Computed values

compound & space group & method & remark & result \\
\hline
Co$_{8}$TiSe$_{18}$ & R-3m, rhombohedral & r2SCAN+rVV10 & - & total spin moment 0.00 μB per formula unit \\
Ti$_{3}$Ta$_{3}$C$_{5}$ & Cm, monoclinic & r2SCAN & - & magnetic moment 0.00 μB per formula unit \\
Rb3PdFeO4 & Cmcm & PBE+U & - & magnetic moment 0.00 μB per formula unit \\
Ti$_{8}$O$_{2}$N$_{3}$ & C2/m, monoclinic & r2SCAN & - & net magnetisation 0.00 μB per formula unit \\
AgCd$_{2}$InS$_{4}$ & Pmn2$_{1}$, orthorhombic & r2SCAN+rVV10 & - & net magnetic moment 0.00 μB per formula unit \\
PbBe3O4 & P-62c & r2SCAN & - & net magnetic moment 0.00 μB/formula unit \\
AuCrO4 & P-1 & r2SCAN+U & - & net moment per formula unit 0.00 μB \\
LiCuO$_{2}$ & C2/m, monoclinic & r2SCANh & - & total spin moment 0.00 μB per formula unit \\
Hf$_{2}$Co & Fd-3m, cubic & r2SCAN & - & net moment 0.00 μB/formula unit \\
Ca(OH)Cl & P63mc & vdW-DF-cx & - & magnetic moment 0.00 μB/formula unit \\
MoGeSiP$_{6}$ & P1, triclinic & r2SCAN+rVV10 & - & total magnetic moment per formula unit 0.00 μB \\
Zr$_{3}$N$_{4}$ & R-3m, rhombohedral & r2SCAN & - & total magnetic moment 0.00 μB/formula unit \\
Ti$_{2}$VSn$_{2}$S$_{10}$ & C2/m, monoclinic & HSE06+D3(BJ) & another spin order may be lower & magnetic moment 1.00 μB per formula unit \\
PtFeCo$_{3}$Ni$_{3}$ & P4mm, tetragonal & PBE & another spin order may be lower & net moment 10.05 μB/formula unit \\
VTcAl & I4mm, tetragonal & r2SCAN & - & net magnetic moment 0.00 μB per formula unit \\
FeCoNi$_{4}$ & C2/m, monoclinic & PBEsol+SOC & - & magnetic moment 6.57 μB per formula unit \\
Cs2ReF6 & P-3m1 & B3LYP & other calculations of this phase find no net moment & magnetic moment 3.00 μB per formula unit \\
Cd(OH)$_{2}$ & P2$_{1}$, monoclinic & rev-vdW-DF2 & - & total spin moment 0.00 μB per formula unit \\
UO$_{2}$Cl & C2/m, monoclinic & r2SCAN+rVV10 & - & magnetic moment per formula unit 0.00 μB \\
VFe3 & I4/mmm & WC & doubtful; another spin order may be lower & net magnetisation 5.46 μB per formula unit \\
Li$_{6}$Ni$_{5}$O$_{5}$F$_{6}$ & I4/mmm, tetragonal & r2SCAN+U & - & total spin moment 0.00 μB per formula unit \\
Hg$_{2}$CdSeS$_{2}$ & Cmc2$_{1}$, orthorhombic & r2SCAN & - & total spin moment 0.00 μB per formula unit \\
BaTeS$_{3}$ & Pnma, orthorhombic & r2SCAN+rVV10 & - & magnetic moment per formula unit 0.00 μB \\
Ba$_{3}$Sr$_{2}$Ca & Cmmm, orthorhombic & r2SCAN & - & net magnetisation 0.00 μB per formula unit \\